C10H18O4 (space group P-1) by r2SCAN+rVV10 shifted to the HSE06 gap -> onset of direct absorption at 1 per μm 7.51 eV, theoretical onset above band gap 0.84 eV, onset of direct absorption at 10 per μm 7.77 eV, direct absorption at 589 nm 0.00 per μm, efficiency of an ideal solar cell 0.5 μm thick by direct absorption 0.0 %
Ni₂Mn₃Y (space group Cmmm) by r2SCAN -> field gradient Vzz (Y) 5.20 ×10²¹ V/m², field gradient's asymmetry (Y) 0.24, field gradient Vzz (Ni) -0.75 ×10²¹ V/m², field gradient's asymmetry (Ni) 0.75, quadrupole coupling size (Ni) 2.93 MHz, highest NQR line (Ni) 1.60 MHz
MnHg₃O₂F₆ (space group P3̄m1) by r2SCAN+U+rVV10 -> net magnetic moment 0.0 μB/atom
SnMgC₂N₄ (space group R3̄m) by HSE06 -> mean electron effective mass 0.60 m_e
γ-CuI (space group F-43m) by HSE06+D3 -> theoretical least direct gap 2.74 eV, theoretical band gap with spin-orbit coupling 2.51 eV, density 5.96 g/cm³, energy above competing phases -55 meV/atom; vs measured: band gap = 3.12 eV (γ, zincblende, 0 K, direct), band gap = 3.0 eV, density = 5.667 g/cm³ (zincblende)
Ta₂O₉Te₂ (space group P2₁/c), O interstitial (Oᵢ) by r2SCAN with HSE06 band edges (remark: further charges may be stable) -> transition level above valence band (+2/+1) 1.70 eV, transition level below conduction band (+2/+1) 2.97 eV, transition level above valence band (+1/-2) 1.98 eV, transition level below conduction band (+1/-2) 2.69 eV
rutile tin dioxide, vacancy-mediated Sc diffusion on the Sn sublattice, q = -5 by RPA+ on r2SCAN's orbitals (remark: r2SCAN's barrier changed by -0.33 eV from the smaller supercell to the larger, so it may not be converged in the cell's size; The guest and the vacancy have formal charges of one sign, so they may repel, and be kept together only by the definition; this method missed its lab check) -> migration barrier (in all three dimensions) 2.61 eV
cobalt(III) chloride (space group R3̄) by HSE06+BSE -> energy of the lowest bright exciton 2.792 eV
Ir₃Ni (space group Cmmm) by r2SCAN -> states at the Fermi level per eV per atom of its element (Ni 3d) 0.95, states at the Fermi level per eV per atom of its element (Ir 5d) 0.84
Ga₂Ba₂As₂P (space group C2/m) by r2SCAN+rVV10 -> volume 27 Å³/atom
Y₇Ge₃N₂ (space group Cmmm) by r2SCAN -> absorption of a small sphere in water (400 to 700 nm) 15 μm²/μm³, absorption of a small sphere in water (700 to 1350 nm) 8.8 μm²/μm³
WHgO₃F₂ (space group P2₁/m) by r2SCAN -> electron density of states mass 2.2 m_e, effective density of conduction states at 300 K 8.4e+19 per cm³, distance to the next conduction band 0.03 eV, hole mass 4.1 m_e, hole density of states mass 5.0 m_e, effective density of valence states at 300 K 2.8e+20 per cm³